Simulation summary

Calculations on Cs2NaMoCl6 double perovskite with HSE06 yield a sizes of the largest moments within atomic spheres (Mo) of 2.11 μB.
Calculations on Fe substituting for Se (site 1 of 2) in beta-SeO2 (space group Pmc21) (25% Fe) with DD-r²SCANH yield a calculated widest gap near the Fermi level of 2.959 eV, a calculated gap between filled and empty levels of 2.959 eV, a net spin moment of the cell of 4 μB and a largest spin moment on one atom of 3.497 μB.
With r2SCAN, we obtain for RbAc(HF2)2F2 (space group C2/c) an electron mass (at 15° from c) of 0.51 m_e and an electron mass (across that direction) of 0.49 m_e.
With r²SCAN with HSE06 band edges, we obtain for the aluminum vacancy in Sr4AlNbO8 (space group P2_1/c) (remark: further charges may be stable) a zero phonon line (hole capture at charge -2) of 2.33 eV and a relaxation energy (hole capture at charge -2) of 2.09 eV.
Calculations on Ni3Pt2B2 (space group C2/m) with r2SCAN yield an elastic constant (C44) of 99.7 GPa, an elastic constant (C55) of 106 GPa, an elastic constant (C66) of 113 GPa, an elastic constant (C15) of 13.8 GPa, an elastic constant (C25) of -1.8 GPa and an elastic constant (C35) of 5.6 GPa.
Calculations on Ba2Pd2Bi (space group C2/c) with r²SCAN+rVV10 yield a wavelength (dip in reflectance) of 400 nm and a reflectance (dip in reflectance) of 37 %.
With r2SCAN, we obtain for ZrTiAs (space group I4/mmm) a lowest optical phonon at the zone centre (negative if imaginary) of 116.5 cm⁻¹.
Calculations on boron substituting for beryllium next to the oxygen vacancy in wurtzite BeO with HSE06 (remark: B_Be–v_O(-5) can rearrange into a lower defect; B_Be–v_O(-5) is lower with its parts further apart; some electrons of B_Be–v_O(-5) may be the host's own; B_Be–v_O(-5) may not be converged; B_Be–v_O can rearrange into a lower defect; B_Be(-4) can rearrange into a lower defect; B_Be(-4) may not be converged; some electrons of v_O(-4) may be the host's own; v_O(-4) has rearranged away from the named sites; v_O(-4) may not be converged; the host may rearrange around v_O(-4)) yield a binding energy (positive if they attract) (Fermi level at the conduction band's bottom) of -1.79 eV.
Calculations on amorphous Al2O3–SnO2–In2O3 (28.6 mol% Al2O3, 57.1 mol% SnO2, 14.3 mol% In2O3) with r²SCAN+rVV10 (remark: a learned potential made the glass) yield a density of 5.50 g/cm³.
With HSE06+SOC, we obtain for an In0.6875Al0.1875Ga0.125P/In0.6875Ga0.3125As0.5625P0.4375 heterostructure grown on InP(001) an electron barrier from the first layer into the second of -0.467 eV, a hole barrier from the first layer into the second of -0.287 eV, a calculated first layer's gap of 1.639 eV and a calculated second layer's gap of 0.884 eV.
With BLYP, we obtain for Ag6Mo10O33 (space group P-1) (remark: it relaxed far from the starting structure) a calculated band gap of 1.83 eV.
With HSE06, we obtain for K3AgCo2Cl8 (space group P-3m1) a calculated least direct gap of 3.98 eV.
With r²SCAN+rVV10, we obtain for Cd2SnSiAs4 (space group I-42m) (300 K) a frequency below which heat is carried (50%) of 32 cm-1 and a frequency below which heat is carried (90%) of 83 cm-1.
With r2SCAN, we obtain for Y8PtIn2 (space group C2/m) a field gradient Vzz (In) of 8.25 ×10²¹ V/m², a field gradient's asymmetry (In) of 0.14, a quadrupole coupling size (In) of 154 MHz and a highest NQR line (In) of 25.6 MHz.
With r2SCAN, we obtain for YNi2Ge2 (space group I4/mmm) a superconducting temperature at other mu star (0.10) of 0.93 K and a superconducting temperature at other mu star (0.16) of 0.19 K.
Calculations on BaAgCr2O8 (space group P-1) with r²SCAN shifted to the HSE06 gap yield a calculated onset above band gap of 0.02 eV, an onset of direct absorption at 10 per μm of 2.05 eV and an efficiency of an ideal solar cell 0.5 μm thick by direct absorption of 20.5 %.